Within r²SCAN+rVV10, non-crystalline yttrium silicon oxynitride (Si/(Y+Si) = 0.08, N/(N+O) = 0.12) (remark: a learned potential made the glass) is found to have a density of 4.953 g/cm³, a Young's modulus of 106 GPa, a mean coordination of the cations of 5.81, a mean bond length of 2.259 Å and a formation energy of -3.47 eV/atom.